Task: estimate the hybrid DFT (HSE06) result for a neutral Au vacancy ($\mathrm{V_{Au}}$) (8-fold site) in Au$_4$In$_2$Sb (space group P2$_1$/m) (28-atom simulation cell).
Answer: DOS within ~0.4 eV of E$_F$ 0.353 states/eV per atom

Task: estimate the DFT-PBEsol result for Cd substituting for Pd (site 4 of 5) in Mg3Pd12Ga (space group P4/mmm) (1 in 24).
Answer: DOS within ~0.4 eV of E$_F$ 0.754 states/eV per atom

Q: What does rMGGAC give for a neutral Se vacancy ($\mathrm{V_{Se}}$) in Bi$_4$SeS$_2$ (space group R-3m) (28-atom simulation cell)?
A: The DOS within ~0.4 eV of E$_F$ is 0.241 states/eV per atom.

Task: estimate the DFT (r2SCAN) result for MnIn$_{12}$ (space group Im-3) (pressure: 3 GPa).
Answer: DOS within ~0.4 eV of E$_F$ 0.454 states/eV per atom, spin polarization around the Fermi energy -15.85 % and maximum local spin moment 3.939 Bohr magnetons

Q: What does DFT-PBEsol give for Sr$_3$Zn$_2$Sn$_4$ (space group C2/m)?
A: The DOS within ~0.4 eV of E$_F$ is 0.282 states/eV per atom.

Q: What does r²SCAN+rVV10 give for a neutral Au-on-In antisite in CrAu6In (space group P4/mmm) (32-atom cell) (remark: not the ground state)?
A: The DOS within ~0.4 eV of E$_F$ is 0.354 states/eV per atom, the spin polarization around the Fermi energy is 2.81 %, the net spin magnetic moment per cell is 17.1 Bohr magnetons and the maximum local spin moment is 3.976 Bohr magnetons.

Q: What does r²SCAN+rVV10 give for VAgGa (space group P4/nmm)?
A: The DOS within ~0.4 eV of E$_F$ is 0.449 states/eV per atom.

Q: What does DFT (r2SCAN) give for SrRh2Zn2 (space group I4/mmm)?
A: The DOS within ~0.4 eV of E$_F$ is 0.526 states/eV per atom.

Task: estimate the DFT (r2SCAN) result for TiIrGe (space group P-62c).
Answer: DOS within ~0.4 eV of E$_F$ 0.371 states/eV per atom

Task: estimate the r²SCAN+rVV10 result for Sc$_3$Co$_6$AlIn$_2$ (space group C2/m).
Answer: DOS within ~0.4 eV of E$_F$ 0.408 states/eV per atom

Q: What does DFT (r2SCAN) give for Ru$_3$Ir$_2$Co (space group P-3m1)?
A: The DOS within ~0.4 eV of E$_F$ is 0.989 states/eV per atom, the spin polarization around the Fermi energy is -7.80 % and the maximum local spin moment is 1.981 Bohr magnetons.

Task: estimate the DFT (r2SCAN) result for a neutral Al-on-C antisite defect ($\mathrm{Al_{C}}$) (site 1 of 3) in HfTi$_5$AlC$_3$ (space group R3m) (40-atom simulation cell).
Answer: DOS within ~0.4 eV of E$_F$ 0.525 states/eV per atom

Q: What does hybrid DFT (HSE06) give for Rb substituting for Ba ($\mathrm{Rb_{Ba}}$) in Ba$_2$MgPd$_4$In$_3$ (space group C222) (1-in-6 replacement)?
A: The DOS within ~0.4 eV of E$_F$ is 0.430 states/eV per atom.

Q: What does mBEEF give for Pd$_3$Au$_2$SnAs$_2$ (space group Cm)?
A: The DOS within ~0.4 eV of E$_F$ is 0.370 states/eV per atom.

Task: estimate the DFT (LDA) result for a neutral Al vacancy ($\mathrm{V_{Al}}$) (next to 2 Ag, 8 Al and 2 Cu) in TiAgCuAl$_9$ (space group P4mm) (24-atom simulation cell).
Answer: DOS within ~0.4 eV of E$_F$ 0.425 states/eV per atom

Q: What does hybrid DFT (HSE06) give for Ti5WRu4 (space group P4/mmm)?
A: The DOS within ~0.4 eV of E$_F$ is 0.347 states/eV per atom.

Q: What does DFT (r2SCAN) give for BaZnGa (space group P6$_3$/mmc)?
A: The DOS within ~0.4 eV of E$_F$ is 0.789 states/eV per atom.

Task: estimate the DFT-PBEsol result for Ca$_{11}$LaAg$_8$Ga$_4$ (space group I4/mmm).
Answer: DOS within ~0.4 eV of E$_F$ 0.666 states/eV per atom

Q: What does DFT (LDA) give for W substituting for Cr ($\mathrm{W_{Cr}}$) in CrPt$_2$Ni (space group P4/mmm) (with 12.5% tungsten)?
A: The DOS within ~0.4 eV of E$_F$ is 1.138 states/eV per atom, the spin polarization around the Fermi energy is 58.76 %, the net spin magnetic moment per cell is 18.75 Bohr magnetons and the maximum local spin moment is 2.836 Bohr magnetons.

Q: What does OFR2 give for HfNb3WC5 (space group R3m)?
A: The DOS within ~0.4 eV of E$_F$ is 0.332 states/eV per atom.

Q: What does WC give for LaScNi$_{10}$ (space group Pmmm)?
A: The DOS within ~0.4 eV of E$_F$ is 1.254 states/eV per atom, the spin polarization around the Fermi energy is -24.52 % and the maximum local spin moment is 0.327 Bohr magnetons.

Q: What does DFT-PBEsol give for a neutral vanadium vacancy ($\mathrm{Vac_{V}}$) in VHf$_2$TaC$_4$ (space group R-3m) (32-atom simulation cell)?
A: The DOS within ~0.4 eV of E$_F$ is 0.318 states/eV per atom.

Q: What does r²SCAN+SOC give for a neutral Br vacancy (site 2 of 3) in La4Br5Cl (space group C2/m) (30-atom cell)?
A: The DOS within ~0.4 eV of E$_F$ is 0.530 states/eV per atom.

Task: estimate the vdW-DF-cx result for Sn substituting for Ga in TiIr2Ga (space group P4/mmm) (1 in 8).
Answer: DOS within ~0.4 eV of E$_F$ 0.612 states/eV per atom

Q: What does SCAN give for Hf5S3Se5Te2 (space group P3m1)?
A: The DOS within ~0.4 eV of E$_F$ is 0.201 states/eV per atom.

Q: What does DFT-PBEsol give for Au substituting for Pd ($\mathrm{Au_{Pd}}$) (12-fold site) in SrPd$_3$P (space group C2/m) (1-in-18 replacement)?
A: The DOS within ~0.4 eV of E$_F$ is 0.397 states/eV per atom.

Q: What does DFT (r2SCAN) give for Na substituting for Ir in Ca5Ir3O12 (space group P-62m) (1 in 6)?
A: The DOS within ~0.4 eV of E$_F$ is 0.550 states/eV per atom.

Task: estimate the r²SCAN+rVV10 result for ordered Ba₀.₅Sr₀.₅RhCoAs₂ (space group #21).
Answer: DOS within ~0.4 eV of E$_F$ 0.696 states/eV per atom

Q: What does DFT-PBEsol give for Cd substituting for Pd in PdNi7 (space group Fm-3m) (1 in 4)?
A: The DOS within ~0.4 eV of E$_F$ is 1.512 states/eV per atom and the maximum local spin moment is 0.702 Bohr magnetons.

Q: What does SOGGA give for a neutral Y vacancy ($\mathrm{V_{Y}}$) (site 2 of 2) in Y$_3$GeTe$_2$ (space group Immm) (30-atom simulation cell)?
A: The DOS within ~0.4 eV of E$_F$ is 0.261 states/eV per atom.

Q: What does DFT (r2SCAN) give for W2Si10C11N (space group P1)?
A: The DOS within ~0.4 eV of E$_F$ is 0.395 states/eV per atom.

Task: estimate the DFT-PBEsol result for MnPb2 (space group I4/mcm) (on the lattice of MnSn2).
Answer: DOS within ~0.4 eV of E$_F$ 0.639 states/eV per atom, spin polarization around the Fermi energy -18.83 %, maximum zone-centre vibrational frequency of the computational cell 230.6 cm^-1 and maximum local spin moment 2.390 Bohr magnetons